rhombohedral BaNi2(AsO4)2 [R-3, no. 148] / r2SCAN / magnetic moment per formula unit: 0.00 μB
rhombohedral MnNi2TiO6 [R3, no. 146] / PBE / magnetic moment per formula unit: 1.0 μB
monoclinic MnV5O12 [C2, no. 5] / r2SCAN+U / magnetic moment per formula unit: 8.00 μB
rhombohedral CrGeS3 [R-3, no. 148] / r2SCAN+rVV10 / magnetic moment per formula unit: 0.00 μB
monoclinic CaTe2O5 [P21/c, no. 14] / r2SCAN / magnetic moment per formula unit: 0.00 μB
monoclinic Mg2Si2SbP3 [C2, no. 5] / r2SCAN / magnetic moment per formula unit: 0.00 μB
orthorhombic LaNi2Zn3 [Amm2, no. 38] / r2SCAN / magnetic moment per formula unit: 0.00 μB
rhombohedral Cs7Sn7SbSe12 [R3, no. 146] / rev-vdW-DF2 / magnetic moment per formula unit: 0.00 μB
monoclinic Zn11SnW12O48 [C2, no. 5] / r2SCANh / magnetic moment per formula unit: 0.00 μB
tetragonal HfCo2P2 [I4/mmm, no. 139] / PBEsol (remark: other calculations of this phase find no net moment) / magnetic moment per formula unit: 0.91 μB
hexagonal TiCo6Ge6 [P6/mmm, no. 191] / r2SCAN / magnetic moment per formula unit: 0.90 μB
monoclinic LiBeB [P21/m, no. 11] / r2SCAN / magnetic moment per formula unit: 0.00 μB